DFT results

Compound & Symmetry & Theory & Result \\
\hline
Cd4RbP2As & R-3m & PBEsol & volume of the unit cell (hexagonal axes, 24 atoms) 604.3 Å³; volume per atom 25.18 Å³ \\
sodium titanium lead oxide NaTi2PbO6 & C2/c & r2SCAN & volume of the unit cell 601.6 Å³; number of formula units Z 4 \\
BaNiPb3 & I4mm & r2SCAN & volume of the unit cell 282.0 Å³; number of atoms in the cell 10 \\
yttrium hafnium nitride YHf4N6 & Cmcm & r2SCAN & volume of the unit cell 545.6 Å³; number of atoms in the cell 44 \\
holmium rhodium silicide Ho3Rh2Si3 & Cmcm & r2SCAN & volume of the unit cell 599.4 Å³; number of formula units Z 4 \\
silver lead arsenide AgPbAs & P42/mmc & PET-OMAD-S (machine-learned potential) & volume of the unit cell (6 atoms) 165.1 Å³; volume per atom 27.52 Å³ \\
ZnTe & F-43m & PET-OMAD-S (machine-learned potential) & volume of the unit cell (Z = 4) 224.1 Å³; volume per atom 28.01 Å³ \\
sodium lutetium cobalt fluoride NaLuCo2F8 & I422 & PBE+U & volume of the unit cell 296.4 Å³; number of atoms in the cell 24 \\
Rb2ZnAlAs2Br & I-4m2 & r2SCAN & volume of the unit cell 387.2 Å³; number of formula units Z 2 \\
Cs2KGaCl6 & F-43m & WC & volume of the unit cell (40 atoms) 1313 Å³ \\
PbSi2Ge3 & Imm2 & PET-OMAD-S (machine-learned potential) & volume of the unit cell (Z = 2) 289.3 Å³; volume per atom 24.11 Å³ \\
scandium gallium carbide Sc2GaC2 & I4/mmm & r2SCAN+rVV10 & volume of the unit cell 136.5 Å³; number of atoms in the cell 10 \\